First-principles data

Compound; Space group; System; Method; Remark; Result; experiment
rhombohedral Bi2 S2 Te1; R3m, rhombohedral; Sn substitutional on Bi, site at 0 0 0.21, multiplicity 3, Wyckoff letter a; r2SCAN+rVV10 with HSE06 band edges; -; "charge-state transition level (+/-) referenced to the VBM 0.78 eV; charge-state transition level (+/-) under the CBM 0.38 eV"; -
monoclinic Cu5 Ni1 Pt6; P2/m, monoclinic; -; DFT (r2SCAN); -; atomic volume 13 Å³/atom; -
trigonal Hf1 Se6 Ti1 Zr1; P312, trigonal; -; optB88-vdW; -; atomic volume 25 Å³/atom; -
MnCo2Al4; R-3m; -; DFT (r2SCAN); -; "C11 284 GPa; C12 102 GPa; C13 62.7 GPa; C33 282 GPa; C44 82.1 GPa; C14 -9.0 GPa"; -
Zn2Sn2Sb3As; C2; holes; HSE06+SOC; -; "(S²σ/τ)_max at T = 300 K 3.9 ×10¹⁰ W/(m K² s); (S²σ/τ)_max at T = 600 K 15 ×10¹⁰ W/(m K² s); (S²σ/τ)_max at T = 900 K 31 ×10¹⁰ W/(m K² s)"; -
orthorhombic Bi1 Cu1 O3; Pnma, orthorhombic; -; DFT (r2SCAN); -; "elastic compliance S11 at 0 K 22.1 1/TPa; elastic compliance S22 at 0 K 12.5 1/TPa; elastic compliance S33 at 0 K 29.3 1/TPa; elastic compliance S12 at 0 K -3.52 1/TPa; elastic compliance S13 at 0 K -11.3 1/TPa; elastic compliance S23 at 0 K -5.12 1/TPa"; -
orthorhombic Li1 O4 Sc1 Si1; Pnma, orthorhombic; -; hybrid DFT (HSE06); -; computed Eg 6.7 eV; -
monoclinic Al3 Ge2 Hf2; C2/m, monoclinic; -; DFT (r2SCAN); -; "average QTAIM charge of Hf 1.11 e; average QTAIM charge of Al 0.26 e; average QTAIM charge of Ge -1.51 e"; -
rhombohedral Ag2 Ba1 In4 Rh1; R-3m, rhombohedral; -; DFT (r2SCAN); -; "reflectivity at 450 nm 46 %; reflectivity at 550 nm 47 %; reflectivity at 633 nm 55 %; reflectivity at 650 nm 57 %"; -
tetragonal In1 Ni1 Y2; P4/mmm, tetragonal; -; DFT (r2SCAN); -; enthalpy of formation -0.5 eV per atom; -
crystalline OsRu in contact with amorphous Al2O3, interfacial oxygen 2 nm⁻²; -; -; r2SCAN with HSE06 band edges; "a learned potential made the glass; doubtful"; p-type Schottky barrier height 3.446 eV; -
D022 VPt3; I4/mmm, tetragonal; under biaxial strain of +1% in the (100) plane; MACE-MPA-0 (machine-learned potential); -; "strain energy 2.899 meV atom⁻¹; mean in-plane normal stress in the tension-positive convention 3.022 GPa"; -
trigonal Pb1 Si2; P3m1, trigonal; -; DFT (LDA); doubtful: it includes the strain energy of another functional's geometry; enthalpy of formation 0.3 eV per atom; -
monoclinic Al2 Cu2 Se1 Te3; C2, monoclinic; -; hybrid DFT (HSE06); -; computed Eg^dir 2.05 eV; -
CmTeCl; P4/nmm; -; r2SCAN+rVV10; -; "minimum Cm–Cl interatomic distance 2.94 angstrom; minimum Cm–Te interatomic distance 3.21 angstrom"; -
hexagonal Cu1 Ge1 Tm1; P6_3/mmc, hexagonal; holes; r2SCAN+SOC; The undoped crystal's own electrons and holes change the coefficient by 10 μV/K or more up to 10²¹ per cm³ at 300 K, up to 10²¹ at 600 K and up to 10²¹ at 900 K, and the second set's often at heavier doping and lower temperature too. Those values, of which some even have their sign reversed, hang on the overlap, and on giving electrons and holes the same relaxation time. r2SCAN can close a real gap. In the DFT code and without spin-orbit coupling, HSE06 gives these bands no gap; "Seebeck coefficient at 600 K and a carrier concentration of 1e+18 cm⁻³ -24 μV/K; Seebeck coefficient at 600 K and a carrier concentration of 1e+19 cm⁻³ -24 μV/K; Seebeck coefficient at 600 K and a carrier concentration of 1e+20 cm⁻³ -23 μV/K; Seebeck coefficient at 600 K and a carrier concentration of 1e+21 cm⁻³ -16 μV/K"; -
fergusonite lanthanum orthoniobate; -; -; r2SCAN shifted to the HSE06 gap; -; "nb(589 nm) 2.08; refractive index at 589 nm for light polarized almost perpendicular to the bc plane 2.12; refractive index at 9° from [001] at a wavelength of 589 nm 2.17"; refractive index 2.087 (at 589 nm, least principal value)
orthorhombic B6 C1 Li1; Amm2, orthorhombic; neutral B-site vacancy (site 2 of 5), supercell of 64 atoms; DFT (r2SCAN); -; "average outward displacement of the defect's nearest neighbors 0.035 angstrom; maximum host-atom displacement Δr_max 0.187 angstrom"; -
tetragonal Al2 La3 O7; I4/mmm, tetragonal; -; DFT (r2SCAN); -; "dNN(Al–O) 1.89 angstrom; dNN(La–O) 2.44 angstrom"; -
monoclinic C11H11BrN2O2; P2_1, monoclinic; -; r2SCAN+rVV10 shifted to the HSE06 gap; -; "E_onset (direct absorption, α = 1/μm) 5.08 eV; computed absorption onset relative to the band gap 0.07 eV; E_onset (direct absorption, α = 10/μm) 5.15 eV; coefficient of direct absorption for 589 nm light 0.00 per μm; η_max of an ideal 0.5 μm thick solar cell (direct transitions only) 0.0 %"; -
Na8BaSr3; P3m1; -; DFT (r2SCAN); -; atomic volume 44 Å³/atom; -
Y12Pd6In; Im-3; -; DFT (r2SCAN); -; "average Bader volume of Y 21.0 Å^3; average Bader volume of Pd 31.6 Å^3; average Bader volume of In 48.9 Å^3"; -
orthorhombic Ag4 Cu3 F10; Immm, orthorhombic; -; r2SCAN+U; -; atomic volume 13 Å³/atom; -
monoclinic C4H18Ca2Cl4O8; P2_1/c, monoclinic; -; r2SCAN+rVV10; -; "3p-projected electron count per Cl site in the occupied bands 5.7; occupied Cl 3p band center relative to the valence band maximum -1.21 eV"; -